r2SCAN+rVV10 predicts that SrCaSn₂Br₈ (#10) has a conventional cell volume (12 atoms) of 414.4 Å³ and a volume per atom of 34.53 Å³.
LDA predicts that Hg2CuTi-type Mn₂CoGe has a cell volume (Z = 4) of 175.8 Å³ and a volume per atom of 10.99 Å³.
TM predicts that Ta2AuGa (Cmm2) has a volume of the unit cell (8 atoms) of 134.8 Å³.
GGA-PBEsol predicts that Cu₃In₂GaO₆ (#12) has a unit cell volume (Z = 2) of 305.1 Å³.